First-principles data

r2SCAN run on monoclinic VFe2Pt2 [C2/m] finished: saturation magnetization = 0.75 T, P(E_F) = -15 %
r2SCAN+rVV10 run on trigonal NaLi2AcBi2 [P-3m1] finished: convex hull distance ΔE_hull = 0.0 meV atom⁻¹, cohesive energy of the solid = 3.08 eV/atom, ρ = 6.99 g cm⁻³, energy of formation including the spin-orbit interaction = -0.846 eV/atom
r2SCAN+U run on monoclinic KCoPO4·H2O [Pc] finished: density-of-states mass of conduction electrons = 38 m_e, 300 K effective density of conduction-band states N_C = 5.9e+21 per cm³, splitting between the lowest CB and the next like-spin CB = 0.00 eV, hole effective mass m_h* = 7.7 m_e, hole DOS mass m_dh = 7.1 m_e, effective density of states in the valence band at 300 K = 4.7e+20 per cm³
PBEsol run on tetragonal BaGe3Si [I4mm] finished: lowest Γ-point phonon frequency excluding acoustic modes (imaginary reported as negative) = 80.42 cm-1
LDA (VWN) run on cubic ZrTaMo2 [Fm-3m] finished: density of states within about 0.2 eV of the Fermi energy = 1.176 states/eV per atom, mean Fermi speed = 5.218 10⁵ m/s
r2SCAN run on monoclinic La8CoRhPd2 [P2/m] finished: formation energy per atom = -0.38 eV/atom
r2SCAN run on hexagonal Sr2PdAuP2 [P-6m2] (remark: metallic, and in good metals electrons carry most of the heat) finished: bulk modulus divided by modulus of rigidity = 1.92, longitudinal elastic wave velocity (v_l) = 4.41 km/s, v_t = 2.45 km/s, average acoustic velocity = 2.72 km/s, Debye temperature = 287 K, amorphous limit of the lattice thermal conductivity = 0.65 W m-1 K-1
r2SCAN run on Ta2PtCu [Pmm2] finished: per-atom electron population of the occupied Ta(5d) states = 4.0, occupied Ta 5d band center relative to the Fermi level = -2.78 eV, per-atom electron population of the occupied Pt(5d) states = 8.9, occupied Pt 5d band center relative to the Fermi level = -4.22 eV, per-atom electron population of the occupied Cu(3d) states = 9.6, occupied Cu 3d band center relative to the Fermi level = -3.63 eV
PBEsol run on tetragonal In2SbAs [P4/nmm], superlattice, 2/2 stacking finished: average volume per atom = 25.1 A^3/atom
r2SCAN run on monoclinic Ti4CN3 [P2/c] finished: reflection dip wavelength λ_dip = 540 nm, minimum reflectance of the dip = 18 %
r2SCAN+rVV10 run on plumboselite (Pb3O2(SeO3)) [Cmc21] finished: Se-site V_zz = -33.9 ×10²¹ V/m², EFG asymmetry parameter η at the Se site = 0.09
r2SCAN+rVV10 run on monoclinic Rb4Te2S5 [Cm] finished: minimum Te–S interatomic distance = 2.31 angstrom, minimum Rb–S interatomic distance = 3.23 angstrom
PBE0 run on monoclinic gallia, (C_O–Al_Ga) defect complex (remark: Al_Ga–C_O(+4) has rearranged away from the named sites) finished: metastable trap level E_t − E_v (+4/+3) = 2.70 eV
r2SCAN run on trigonal BiTiRuO6 [P312] finished: m_h (∥ ab) = 0.63 m_e, effective hole mass along the crystallographic c axis = 0.61 m_e
r2SCAN shifted to the HSE06 gap run on monoclinic Fr2Rb3IO6 [C2/m] finished: photon energy at which the direct absorption coefficient reaches 1 μm⁻¹ = 3.90 eV, calculated E_onset − E_g = 0.81 eV, photon energy at which the direct absorption coefficient reaches 10 μm⁻¹ = 4.96 eV, direct optical absorption coefficient α at λ = 589 nm = 0.00 per μm, photovoltaic efficiency limit of a 0.5 μm film from direct optical transitions = 0.4 %
r2SCAN run on palmierite-type K2PbMo2O8 finished: ρ = 4.639 g cm⁻³, mean nearest-neighbour distance = 1.956 angstrom, a = 5.990 angstrom, cell length c = 20.92 angstrom, average of the 4 shortest interatomic distances from the K site = 2.698 angstrom
r2SCAN+rVV10 run on orthorhombic Na3BaSr2As2P [Amm2] finished: P-site V_zz = -1.12 ×10²¹ V/m², EFG asymmetry parameter η at the P site = 0.38
r2SCAN+rVV10 run on monoclinic Ca3Ge2P4 [P21/c] (remark: without LO-TO splitting) finished: highest optical phonon frequency at Γ = 375 cm-1
r2SCAN+rVV10 run on MgB2(10-10) [P6/mmm]/MgV2O6(001) [C2/m] junction (remark: this method failed a lab check: work of separation) finished: work of interfacial separation = 2.00 J/m²
LC-ωPBE run on rhombohedral Ca2ScIO6 [R3] finished: calculated band gap = 9.16 eV
r2SCAN+rVV10 shifted to the HSE06 gap run on C12H2F8N2 [P21/c] finished: photon energy at which the direct absorption coefficient reaches 1 μm⁻¹ = 2.92 eV, calculated E_onset − E_g = 0.11 eV, photon energy at which the direct absorption coefficient reaches 10 μm⁻¹ = 3.16 eV, direct optical absorption coefficient α at λ = 589 nm = 0.00 per μm, photovoltaic efficiency limit of a 0.5 μm film from direct optical transitions = 5.5 %
r2SCAN run on tetragonal Y2RhIn8 [P4/mmm] finished: minimum Rh–In interatomic distance = 2.74 angstrom, smallest indium–indium separation d_min = 2.96 angstrom, minimum Y–In interatomic distance = 3.23 angstrom
r2SCAN run on orthorhombic Bi2MoO6 [Cmce] finished: convex hull distance ΔE_hull = 59 meV atom⁻¹, cohesive energy of the solid = 4.71 eV/atom, ρ = 8.41 g cm⁻³, energy of formation including the spin-orbit interaction = -1.579 eV/atom [experimental value: Bi2MoO6 (γ'', orthorhombic, metastable): density 7.85 g/cm³ (X-ray density)]
HSE06 run on marcasite iron ditelluride [Pnnm], As_Te finished: acceptor ionization energy (0/-1) = 0.00 eV, trap depth E_c − E_t (0/-1) = 1.09 eV
r2SCAN run on cubic Cs2NaAsF6 [Fm-3m] finished: electron band mass = 2.10 m_e
r2SCAN+U run on orthorhombic KTiF4 [Pnma] finished: modulus of rigidity = 20.5 GPa, Young's modulus E = 51.6 GPa, Poisson ratio (ν) = 0.26, ρ = 2.91 g cm⁻³, incompressibility K = 35.3 GPa, universal elastic anisotropy index = 1.9
HSE06 + spin-orbit coupling run on orthorhombic RuBr3 (ruthenium(III) bromide) [Pmmn] finished: intrinsic Seebeck coefficient along the a axis at 600 K = -753 μV K⁻¹, intrinsic Seebeck coefficient along the a axis at 900 K = -518 μV K⁻¹, Seebeck tensor component S_cc at 600 K without doping = -455 μV K⁻¹, Seebeck tensor component S_cc at 900 K without doping = -261 μV K⁻¹
PBEsol run on BaSrAg [I4mm] finished: lowest Γ-point phonon frequency excluding acoustic modes (imaginary reported as negative) = 58.87 cm-1, ρ_ab (phonon-limited, 300 K) = 38.94 μΩ cm, ρ_ph(300 K) along c = 39.54 μΩ cm, electron-phonon coupling parameter = 0.387, average distance an electron travels between collisions at 300 K = 5.159 nm
r2SCAN+rVV10 with HSE06 band edges run on monoclinic BaSb2Se4 [P21/c], F_Se, Wyckoff position 4e at (0.23, 0.16, 0.57) finished: trap level E_t − E_v (+1/-1) = 0.85 eV, trap depth E_c − E_t (+1/-1) = 0.80 eV
PBEsol run on rhombohedral Fr2HCl(10-10) [R-3m], slab thickness = 8.2 Å finished: surface IP = 2.85 eV
MACE-MPA-0+D3(BJ) (machine-learned potential) run on As2Te3 [P-1], P substituting for Te (6-fold site), 1 in 21 finished: substitutional energy = 0.95 eV
r2SCAN+rVV10 with HSE06 band edges run on InGaSb2(001) [P-4m2] [zincblende (100)] deposited on Cu2HgSiTe4(001) [I-42m] finished: E_v(film) - E_v(substrate) = 0.914 eV, E_c(film) - E_c(substrate) = 0.333 eV